First-principles data

r²SCAN+rVV10 with HSE06 band edges predicts that a vacant Sn site (VSn) in kesterite AgCuZnSnSe₄ (remark: further charges may be stable) has an E_ZPL (electron capture, initial charge +1) of 0.45 eV, an E_rel (e⁻ capture at q = +1) of 0.50 eV, an average phonon energy for electron capture in charge state +1 of 9 meV, a Huang–Rhys factor (lower bound) for electron capture in the +1 charge state of 56.4 and a classical NMP barrier (e⁻ capture, initial charge state +1) of 0.00 eV.

r²SCAN+rVV10 with HSE06 band edges predicts that a Nd atom occupying a Zn lattice site (NdZn) in defect chalcopyrite zinc gallium telluride has an E_ZPL (hole capture, initial charge 0) of 1.41 eV, a relaxation energy for hole capture in charge state 0 of 0.39 eV, a mean phonon energy Eph for capture of a hole by the 0 charge state of 13 meV, a lower bound on the electron–phonon coupling strength (Huang–Rhys S) for hole capture at defect charge 0 of 29.5, a classical energy barrier for hole capture by multiphonon emission at charge 0 of 0.67 eV and a free-to-bound emission peak (radiative hole capture, initial q = 0) of 1.02 eV.

r²SCAN with HSE06 band edges predicts that an Al atom occupying a Hf lattice site (AlHf) in calcium hafnium oxide Ca₂Hf₇O₁₆ [R3̄] (site 18f at 0.0 0.37 0.89) has an E_ZPL (electron capture, initial charge 0) of 4.76 eV, an E_rel (e⁻ capture at q = 0) of 1.33 eV, an average phonon energy for electron capture in charge state 0 of 55 meV, a Huang–Rhys factor (lower bound) for electron capture in the 0 charge state of 24.2, a classical NMP barrier (e⁻ capture, initial charge state 0) of 2.22 eV and a luminescence band maximum for radiative capture of an electron by the defect with charge 0 of 3.43 eV.

r²SCAN with HSE06 band edges gives a vacant O site (VO) in magnesium aluminate spinel [Fd3̄m] (remark: further charges may be stable) an E_ZPL (electron capture, initial charge +2) of 3.76 eV and an average phonon energy for electron capture in charge state +2 of 64 meV.

r²SCAN+rVV10 with HSE06 band edges gives the O self-interstitial (Oᵢ) in dehydroxylated pyrophyllite (Al₂Si₄O₁₁) (remark: further charges may be stable) an E_ZPL (hole capture, initial charge -2) of 3.64 eV, a relaxation energy for hole capture in charge state -2 of 1.48 eV, a free-to-bound emission peak (radiative hole capture, initial q = -2) of 2.16 eV and an emission linewidth at 300 K for hole capture by the -2 charge state of 0.75 eV.

r²SCAN with HSE06 band edges predicts that a Cr atom occupying an Al lattice site (CrAl) in YAG garnet (site 16a at 0 0 0) has an E_ZPL (electron capture, initial charge +1) of 4.21 eV, an E_rel (e⁻ capture at q = +1) of 0.98 eV, an average phonon energy for electron capture in charge state +1 of 86 meV, a Huang–Rhys factor (lower bound) for electron capture in the +1 charge state of 11.4, a classical NMP barrier (e⁻ capture, initial charge state +1) of 2.65 eV and a luminescence band maximum for radiative capture of an electron by the defect with charge +1 of 3.22 eV.

r²SCAN with HSE06 band edges predicts that a vacant F site (VF) in CaAlSiO₄F [C2/c] has an E_ZPL (hole capture, initial charge 0) of 4.37 eV, a relaxation energy for hole capture in charge state 0 of 1.87 eV, a mean phonon energy Eph for capture of a hole by the 0 charge state of 65 meV, a lower bound on the electron–phonon coupling strength (Huang–Rhys S) for hole capture at defect charge 0 of 28.6, a classical energy barrier for hole capture by multiphonon emission at charge 0 of 0.84 eV and a free-to-bound emission peak (radiative hole capture, initial q = 0) of 2.50 eV.

r²SCAN with HSE06 band edges gives a Nb atom occupying a Ti lattice site (NbTi) in aluminum titanium oxide Al₄TiO₈ [C2/m] (remark: further charges may be stable) an E_ZPL (hole capture, initial charge 0) of 3.24 eV, a relaxation energy for hole capture in charge state 0 of 0.64 eV, a mean phonon energy Eph for capture of a hole by the 0 charge state of 101 meV, a lower bound on the electron–phonon coupling strength (Huang–Rhys S) for hole capture at defect charge 0 of 6.3, a classical energy barrier for hole capture by multiphonon emission at charge 0 of 2.66 eV and a free-to-bound emission peak (radiative hole capture, initial q = 0) of 2.60 eV.

r²SCAN with HSE06 band edges predicts that a substitutional Gd dopant (GdSi) in silicon has an E_ZPL (hole capture, initial charge -1) of 0.81 eV, a relaxation energy for hole capture in charge state -1 of 0.23 eV, a mean phonon energy Eph for capture of a hole by the -1 charge state of 25 meV, a lower bound on the electron–phonon coupling strength (Huang–Rhys S) for hole capture at defect charge -1 of 9.0 and a free-to-bound emission peak (radiative hole capture, initial q = -1) of 0.59 eV.

r²SCAN+rVV10 with HSE06 band edges gives a Sn atom occupying a Ga lattice site (SnGa) in AgGaSiSe₄ [I4̄] an E_ZPL (hole capture, initial charge 0) of 1.38 eV, a relaxation energy for hole capture in charge state 0 of 0.47 eV, a mean phonon energy Eph for capture of a hole by the 0 charge state of 22 meV, a lower bound on the electron–phonon coupling strength (Huang–Rhys S) for hole capture at defect charge 0 of 21.2, a classical energy barrier for hole capture by multiphonon emission at charge 0 of 0.44 eV and a free-to-bound emission peak (radiative hole capture, initial q = 0) of 0.91 eV.

r²SCAN with HSE06 band edges predicts that Nb on Mo's site in Al2Mo3O12 [Pbcn] (site 8d at 0.15 0.1 0.38) has an E_ZPL (electron capture, initial charge 0) of 3.42 eV, an E_rel (e⁻ capture at q = 0) of 0.91 eV, an average phonon energy for electron capture in charge state 0 of 77 meV, a Huang–Rhys factor (lower bound) for electron capture in the 0 charge state of 11.8, a classical NMP barrier (e⁻ capture, initial charge state 0) of 1.73 eV and a luminescence band maximum for radiative capture of an electron by the defect with charge 0 of 2.51 eV.

r²SCAN with HSE06 band edges predicts that interstitial Li in MgSe2O5 [Pbcn] (remark: further charges may be stable) has an E_ZPL (hole capture, initial charge 0) of 2.86 eV, a relaxation energy for hole capture in charge state 0 of 1.67 eV, a mean phonon energy Eph for capture of a hole by the 0 charge state of 45 meV, a lower bound on the electron–phonon coupling strength (Huang–Rhys S) for hole capture at defect charge 0 of 36.8, a classical energy barrier for hole capture by multiphonon emission at charge 0 of 0.21 eV and a free-to-bound emission peak (radiative hole capture, initial q = 0) of 1.19 eV.

r²SCAN with HSE06 band edges predicts that a Sb atom occupying a Ge lattice site (SbGe) in CaZrGeO₅ [P1̄] has an E_ZPL (hole capture, initial charge -1) of 3.03 eV, a relaxation energy for hole capture in charge state -1 of 1.72 eV, a mean phonon energy Eph for capture of a hole by the -1 charge state of 41 meV, a lower bound on the electron–phonon coupling strength (Huang–Rhys S) for hole capture at defect charge -1 of 41.9, a classical energy barrier for hole capture by multiphonon emission at charge -1 of 0.25 eV and a free-to-bound emission peak (radiative hole capture, initial q = -1) of 1.31 eV.

r²SCAN+rVV10 with HSE06 band edges gives Ge on S's site in GeS [P21/m] (remark: further charges may be stable; The perfect crystal gains by a distortion that a defect or a carrier set off in another calculation, so it is probably unstable at 0 K, and these numbers are for the undistorted form) an E_ZPL (hole capture, initial charge -2) of 0.25 eV, a relaxation energy for hole capture in charge state -2 of 0.20 eV, a mean phonon energy Eph for capture of a hole by the -2 charge state of 20 meV, a lower bound on the electron–phonon coupling strength (Huang–Rhys S) for hole capture at defect charge -2 of 9.9 and a classical energy barrier for hole capture by multiphonon emission at charge -2 of 0.00 eV.

r²SCAN with HSE06 band edges predicts that a Cl atom occupying an O lattice site (ClO) in orthorhombic lanthanum rhodate (site 8d at 0.2 0.55 0.7) has an E_ZPL (hole capture, initial charge 0) of 1.64 eV, a relaxation energy for hole capture in charge state 0 of 0.23 eV, a mean phonon energy Eph for capture of a hole by the 0 charge state of 45 meV, a lower bound on the electron–phonon coupling strength (Huang–Rhys S) for hole capture at defect charge 0 of 5.1 and a free-to-bound emission peak (radiative hole capture, initial q = 0) of 1.41 eV.

r²SCAN with HSE06 band edges gives a vacant Zn site (VZn) in magnesium zinc sulfide Mg₂ZnS₃ [Cc] (remark: further charges may be stable) an E_ZPL (electron capture, initial charge -1) of 1.95 eV, an E_rel (e⁻ capture at q = -1) of 0.58 eV, an average phonon energy for electron capture in charge state -1 of 32 meV, a Huang–Rhys factor (lower bound) for electron capture in the -1 charge state of 18.0, a classical NMP barrier (e⁻ capture, initial charge state -1) of 0.80 eV and a luminescence band maximum for radiative capture of an electron by the defect with charge -1 of 1.36 eV.

r²SCAN with HSE06 band edges gives P on Zn's site in Mg2ZnP2 [P3m1] an E_ZPL (hole capture, initial charge -2) of 0.87 eV, a relaxation energy for hole capture in charge state -2 of 0.46 eV, a mean phonon energy Eph for capture of a hole by the -2 charge state of 21 meV, a lower bound on the electron–phonon coupling strength (Huang–Rhys S) for hole capture at defect charge -2 of 21.9, a classical energy barrier for hole capture by multiphonon emission at charge -2 of 0.10 eV and a free-to-bound emission peak (radiative hole capture, initial q = -2) of 0.42 eV.

r²SCAN with HSE06 band edges predicts that a S atom occupying a F lattice site (SF) in hexagonal tungsten bronze-type aluminum fluoride (site 16h at 0.18 0.11 0.53) (remark: further charges may be stable) has an E_ZPL (hole capture, initial charge -1) of 6.47 eV, a relaxation energy for hole capture in charge state -1 of 1.37 eV, a mean phonon energy Eph for capture of a hole by the -1 charge state of 72 meV, a lower bound on the electron–phonon coupling strength (Huang–Rhys S) for hole capture at defect charge -1 of 19.2, a classical energy barrier for hole capture by multiphonon emission at charge -1 of 4.73 eV and a free-to-bound emission peak (radiative hole capture, initial q = -1) of 5.09 eV.

r²SCAN with HSE06 band edges predicts that a Mo atom occupying a vanadium lattice site (Mo_V) in V₂Te₂O₉ [P2₁/c] (site 4e at -0.0 0.25 0.04) (remark: further charges may be stable) has an E_ZPL (hole capture, initial charge 0) of 2.38 eV, a relaxation energy for hole capture in charge state 0 of 0.74 eV, a mean phonon energy Eph for capture of a hole by the 0 charge state of 74 meV, a lower bound on the electron–phonon coupling strength (Huang–Rhys S) for hole capture at defect charge 0 of 10.0, a classical energy barrier for hole capture by multiphonon emission at charge 0 of 0.91 eV and a free-to-bound emission peak (radiative hole capture, initial q = 0) of 1.64 eV.

r²SCAN with HSE06 band edges predicts that a Mg atom occupying an Y lattice site (MgY) in yttrium fluoride [P6₃/m] has an E_ZPL (electron capture, initial charge 0) of 7.52 eV, an E_rel (e⁻ capture at q = 0) of 2.99 eV, an average phonon energy for electron capture in charge state 0 of 51 meV, a Huang–Rhys factor (lower bound) for electron capture in the 0 charge state of 58.0, a classical NMP barrier (e⁻ capture, initial charge state 0) of 1.72 eV and a luminescence band maximum for radiative capture of an electron by the defect with charge 0 of 4.53 eV.

r²SCAN with HSE06 band edges gives a vacant O site (VO) in CaTe₃O₈ [C2/c] (site 8f at 0.1 0.24 0.12) (remark: further charges may be stable; From another starting structure this defect rearranged the whole cell, so a lower form exists, its energies are upper limits, and its levels may be wrong) an E_ZPL (electron capture, initial charge +2) of 2.28 eV, an E_rel (e⁻ capture at q = +2) of 1.31 eV, an average phonon energy for electron capture in charge state +2 of 50 meV, a Huang–Rhys factor (lower bound) for electron capture in the +2 charge state of 26.3, a classical NMP barrier (e⁻ capture, initial charge state +2) of 0.18 eV and a luminescence band maximum for radiative capture of an electron by the defect with charge +2 of 0.98 eV.

r²SCAN with HSE06 band edges gives a Mn atom occupying a Zn lattice site (MnZn) in tetragonal Sr₂ZnMoO₆ an E_ZPL (electron capture, initial charge +3) of 2.63 eV, an E_rel (e⁻ capture at q = +3) of 0.50 eV, an average phonon energy for electron capture in charge state +3 of 68 meV and a luminescence band maximum for radiative capture of an electron by the defect with charge +3 of 2.13 eV.

r²SCAN with HSE06 band edges gives a Cl atom occupying an O lattice site (ClO) in zinc rhodium oxide [Fd3̄m] an E_ZPL (hole capture, initial charge 0) of 2.27 eV, a relaxation energy for hole capture in charge state 0 of 0.14 eV, a free-to-bound emission peak (radiative hole capture, initial q = 0) of 2.13 eV and an emission linewidth at 300 K for hole capture by the 0 charge state of 0.20 eV.

r²SCAN+rVV10 with HSE06 band edges predicts that Br on Se's site in SiSe2 [P21/c] (site 4e at 0.49 0.19 0.73) has an E_ZPL (hole capture, initial charge 0) of 1.95 eV, a relaxation energy for hole capture in charge state 0 of 0.90 eV, a mean phonon energy Eph for capture of a hole by the 0 charge state of 22 meV, a lower bound on the electron–phonon coupling strength (Huang–Rhys S) for hole capture at defect charge 0 of 41.5, a classical energy barrier for hole capture by multiphonon emission at charge 0 of 0.31 eV and a free-to-bound emission peak (radiative hole capture, initial q = 0) of 1.05 eV.

r²SCAN with HSE06 band edges gives a vacant O site (VO) in SrHg₂O₂Cl₂ [P2₁/c] (site 4e at 0.15 0.68 0.73) (remark: further charges may be stable) an E_ZPL (hole capture, initial charge +1) of 1.79 eV and a relaxation energy for hole capture in charge state +1 of 1.63 eV.

r²SCAN with HSE06 band edges gives a C atom occupying an O lattice site (CO) in rubidium thulium oxide RbTmO₂ [R3̄m] (remark: further charges may be stable) an E_ZPL (electron capture, initial charge +1) of 3.08 eV.

r²SCAN with HSE06 band edges predicts that a Nb atom occupying a Ti lattice site (NbTi) in titanium tin oxide TiSn₇O₁₆ [Immm] (remark: further charges may be stable) has an E_ZPL (hole capture, initial charge 0) of 2.62 eV, a relaxation energy for hole capture in charge state 0 of 0.74 eV, a mean phonon energy Eph for capture of a hole by the 0 charge state of 81 meV, a lower bound on the electron–phonon coupling strength (Huang–Rhys S) for hole capture at defect charge 0 of 9.2 and a free-to-bound emission peak (radiative hole capture, initial q = 0) of 1.88 eV.

r²SCAN with HSE06 band edges gives interstitial O in monoclinic ZrO2 [P21/c] an E_ZPL (hole capture, initial charge -1) of 2.66 eV and a relaxation energy for hole capture in charge state -1 of 2.12 eV.

r²SCAN with HSE06 band edges predicts that interstitial Ga in Sr3Ga2P4 [C2/c] (remark: further charges may be stable) has an E_ZPL (electron capture, initial charge +3) of 1.24 eV, an E_rel (e⁻ capture at q = +3) of 0.28 eV, an average phonon energy for electron capture in charge state +3 of 26 meV, a Huang–Rhys factor (lower bound) for electron capture in the +3 charge state of 11.0, a classical NMP barrier (e⁻ capture, initial charge state +3) of 0.82 eV and a luminescence band maximum for radiative capture of an electron by the defect with charge +3 of 0.96 eV.

r²SCAN with HSE06 band edges predicts that a Sb atom occupying a Ge lattice site (SbGe) in clinopyroxene magnesium metagermanate has an E_ZPL (hole capture, initial charge 0) of 3.08 eV, a relaxation energy for hole capture in charge state 0 of 1.23 eV, a mean phonon energy Eph for capture of a hole by the 0 charge state of 67 meV, a lower bound on the electron–phonon coupling strength (Huang–Rhys S) for hole capture at defect charge 0 of 18.2 and a free-to-bound emission peak (radiative hole capture, initial q = 0) of 1.86 eV.

r²SCAN with HSE06 band edges gives a vacant O site (VO) in ordered Ga₁.₅Al₀.₅O₃ [P1̄] (site 2i at 0.23 0.33 0.39) (remark: further charges may be stable) an E_ZPL (hole capture, initial charge 0) of 2.57 eV, a relaxation energy for hole capture in charge state 0 of 1.38 eV, a mean phonon energy Eph for capture of a hole by the 0 charge state of 46 meV, a lower bound on the electron–phonon coupling strength (Huang–Rhys S) for hole capture at defect charge 0 of 30.4, a classical energy barrier for hole capture by multiphonon emission at charge 0 of 0.25 eV and a free-to-bound emission peak (radiative hole capture, initial q = 0) of 1.18 eV.

r²SCAN with HSE06 band edges predicts that Dy on Ba's site in Ba2Mg(BO3)2 [R-3m] has an E_ZPL (hole capture, initial charge 0) of 4.59 eV, a relaxation energy for hole capture in charge state 0 of 1.29 eV, a mean phonon energy Eph for capture of a hole by the 0 charge state of 54 meV, a classical energy barrier for hole capture by multiphonon emission at charge 0 of 2.11 eV, a free-to-bound emission peak (radiative hole capture, initial q = 0) of 3.30 eV and an emission linewidth at 300 K for hole capture by the 0 charge state of 0.70 eV.